Task: estimate the PBEsol result for AlScY₂S₆ [R3].
Answer: cell volume V (hexagonal axes) 636.5 Å³ and number of formula units Z 3

Task: estimate the OFR2 result for Sn₅Mg [P-62m].
Answer: volume of the unit cell (6 atoms) 151.0 Å³ and volume per atom 25.17 Å³

Q: What does r2SCAN give for Ta₆TiZr₃Si₈ [P1]?
A: The unit cell volume is 293.1 Å³ and the number of formula units Z is 1.

Task: estimate the optB88-vdW result for KLiSnS2 [C2/m].
Answer: unit-cell volume (Z = 4) 536.0 Å³ and volume per atom 26.80 Å³

Q: What does LDA give for TiZrBa₂O₆ [Fm-3m]?
A: The unit cell volume is 527.5 Å³ and the number of atoms in the cell is 40.

Task: estimate the MACE-MPA-0 (machine-learned potential) result for NiFe₈Y₂La [R3m].
Answer: volume of the unit cell (hexagonal axes, Z = 3) 572.8 Å³

Task: estimate the rev-vdW-DF2 result for Ta₂N₂PF [Pc].
Answer: unit-cell volume 160.9 Å³ and number of formula units Z 2

Q: What does HSE06+D3 give for AlTe [P63/mmc]?
A: The conventional cell volume (Z = 4) is 235.8 Å³.

Q: What does r2SCAN give for GaIr₂BaAs [I4mm]?
A: The volume of the unit cell (Z = 2) is 212.8 Å³.

Q: What does SevenNet-l3i5 (machine-learned potential) give for Pb4Nb2O9 [P-3m1]?
A: The cell volume V (15 atoms) is 247.6 Å³.

Q: What does PBE give for Zn₃Se₂S [Imm2]?
A: The cell volume is 268.9 Å³, the number of atoms in the cell is 12 and the volume per atom is 22.41 Å³.

Q: What does LDA+U give for ordered Hf₀.₅Zr₀.₅O₂ [P-4m2]?
A: The unit cell volume (6 atoms) is 64.26 Å³.

Q: What does r2SCAN give for ZnCdTe₂ [P-4m2]?
A: The unit cell volume is 127.1 Å³ and the number of formula units Z is 1.

Q: What does HSE06 give for PbNiRhCd [F-43m]?
A: The volume of the unit cell (16 atoms) is 263.5 Å³ and the volume per atom is 16.47 Å³.

Q: What does r2SCAN+U give for NiMgF₆ [R-3]?
A: The conventional cell volume (hexagonal axes, Z = 3) is 263.3 Å³.

Q: What does GFN1-xTB (tight binding) give for SiSn [P-3m1]?
A: The cell volume is 105.6 Å³ and the number of formula units Z is 2.

Q: What does PBEsol give for CrB₃ [R-3m]?
A: The unit cell volume (hexagonal axes, 24 atoms) is 186.5 Å³.

Q: What does MACE-MPA-0 (machine-learned potential) give for barium sulfide (BaS) [P6₃/mmc]?
A: The unit-cell volume is 137.0 Å³ and the number of formula units Z is 2.

Q: What does r2SCAN+U give for V₄CaO₆ [P2₁/m]?
A: The unit cell volume is 230.3 Å³ and the number of atoms in the cell is 22.

Q: What does revPBE+D3 give for pentaniobium trisilicide (Nb₅Si₃) [I4/mcm]?
A: The volume of the conventional unit cell (32 atoms) is 492.5 Å³.

Task: estimate the r2SCAN result for GeIrO₄ [Cmmm].
Answer: unit cell volume 1557 Å³ and number of formula units Z 26

Task: estimate the MACE-MPA-0 (machine-learned potential) result for Sc3S2 [R-3m].
Answer: volume of the conventional unit cell (hexagonal axes) 292.6 Å³, number of formula units Z 3 and volume per atom 19.50 Å³

Q: What does PBEsol give for γ-silicon nitride?
A: The unit cell volume (Z = 8) is 463.7 Å³.

Q: What does r2SCAN give for W₂Hg₂O₇ [P2/c]?
A: The volume of the conventional unit cell (Z = 2) is 333.3 Å³.

Task: estimate the LDA result for Pd₄La₂As₃P [Amm2].
Answer: unit cell volume 364.4 Å³, number of atoms in the cell 20 and volume per atom 18.22 Å³

Q: What does r2SCAN+rVV10 give for Mg2SCl2 [P-3m1]?
A: The conventional cell volume (Z = 1) is 101.5 Å³ and the volume per atom is 20.30 Å³.

Task: estimate the r2SCAN result for HfTaCN [P4/mmm].
Answer: volume of the conventional unit cell (4 atoms) 45.45 Å³

Q: What does r2SCAN give for Pd₆TaSb [P4/mmm]?
A: The volume of the unit cell is 126.1 Å³ and the number of atoms in the cell is 8.

Task: estimate the PET-MAD-S 1.6 (machine-learned potential) result for In₂CdSe₂Te₂ [C2].
Answer: volume of the conventional unit cell 459.4 Å³ and number of formula units Z 2

Task: estimate the MACE-MPA-0 (machine-learned potential) result for Nb2Cu [P63/mmc].
Answer: unit-cell volume (6 atoms) 97.91 Å³

Q: What does r2SCAN-L give for Ga₂Al₂SbAs₃ [Pmm2]?
A: The unit cell volume is 195.1 Å³ and the number of formula units Z is 1.

Task: estimate the r2SCAN result for Pt₂Rh₃Ni₃ [Pmmm].
Answer: cell volume (8 atoms) 105.5 Å³